{"compound": "TiMo4", "space_group": "I4/m", "method": "DFT-LDA", "unit cell volume [Å³]": 150.7, "number of atoms in the cell": 10}
{"compound": "RbTlCdO2", "space_group": "C2/m, No. 12", "method": "r2SCAN+rVV10", "cell volume V [Å³]": 440.2, "number of atoms in the cell": 20, "volume per atom [Å³]": 22.01}
{"compound": "Mg2Si", "space_group": "Fm-3m, No. 225", "method": "PET-OMat-S (machine-learned potential)", "cell volume V [Å³]": 258.1, "number of formula units Z": 4}
{"compound": "HfTiNb2Si4", "space_group": "Pmmm, No. 47", "method": "r2SCAN+SOC", "volume of the unit cell [Å³]": 126.6, "number of formula units Z": 1, "volume per atom [Å³]": 15.82}